Calculated properties

Calculations on TiHfYKO6 (F-43m, cubic) (under 2 GPa) with vdW-DF yield an effective mass of electrons of 0.52 m_0.

Calculations on PuCuCs2Br6 (C2/m, monoclinic) with r2SCAN+rVV10 yield an effective mass of electrons of 13.00 m_0.

Calculations on CuInSiSe4 (I-4) with r2SCAN+rVV10 yield an effective mass of electrons of 0.21 m_0.

Calculations on B3NP2 (Imm2, orthorhombic) with HLE17 yield an effective mass of electrons of 0.39 m_0.

Calculations on RbLi2TeI (I4mm) with r2SCAN+rVV10 yield an effective mass of electrons of 0.36 m_0.

Calculations on CuPbO2Cl (Cmcm, orthorhombic) with r2SCAN yield an effective mass of electrons of 3.10 m_0.

Calculations on C6H3I3 (C2/c, monoclinic) with HSE06+D3 yield an effective mass of electrons of 0.82 m_0.

Calculations on ordered Al0.5Ga0.5Te0.25Se0.5S0.25 (Pm, monoclinic) with rev-vdW-DF2 (remark: doubtful) yield an effective mass of electrons of 0.38 m_0.

Calculations on GaPb2LiCl6 (R3, rhombohedral) with r2SCAN+rVV10 yield an effective mass of electrons of 1.90 m_0.

With r2SCAN+rVV10, we obtain for AlTe (R3m) an effective mass of electrons of 0.38 m_0.

With r2SCAN, we obtain for RhSr2BaO5 (Immm, orthorhombic) an effective mass of electrons of 3.80 m_0.

With TM, we obtain for C22H12N2O2S (P-1, triclinic) (under 3 GPa) (remark: doubtful) an effective mass of electrons of 4.11 m_0.

Calculations on U3MgBa4O12 (C2/m, monoclinic) with r2SCAN+U yield an effective mass of electrons of 3.80 m_0.

With LDA, we obtain for ordered Mg0.25Zn0.75O (Cm, monoclinic) an effective mass of electrons of 0.21 m_0.

With r2SCAN, we obtain for ordered ZnTe0.5S0.5 (Cm, monoclinic) an effective mass of electrons of 0.17 m_0.

Calculations on RbLaSTe (R3m) with r2SCAN yield an effective mass of electrons of 0.66 m_0.

With r2SCAN, we obtain for RhLaBa3O6 (R-3c, rhombohedral) an effective mass of electrons of 2.00 m_0.

With r2SCAN+U, we obtain for VAgLi2Cl6 (R3, rhombohedral) an effective mass of electrons of 7.90 m_0.

Calculations on monoclinic NbAlO4 (under uniaxial strain of +0.75% in the [010] direction) with r2SCAN (remark: doubtful) yield an effective mass of electrons of 1.34 m_0.

Calculations on ZrO2 (Pnma) with r2SCAN+rVV10 yield an effective mass of electrons of 0.77 m_0.

With r2SCAN, we obtain for ordered SrSe0.25Te0.25S0.5 (Cmmm, orthorhombic) (remark: doubtful) an effective mass of electrons of 0.38 m_0.

With r2SCAN, we obtain for LiEu2CN2I3 (Fd-3m, cubic) an effective mass of electrons of 0.63 m_0.

With mTASK, we obtain for ICl3 (P-1) (remark: doubtful) an effective mass of electrons of 1.08 m_0.

With TPSS, we obtain for BaBi2Al2O7 (R32) an effective mass of electrons of 0.86 m_0.